First-principles data

Task: estimate the r²SCAN result for Ba3Ge2B6O16 (P-1).
Answer: E<sub>f</sub> -2.69 eV per atom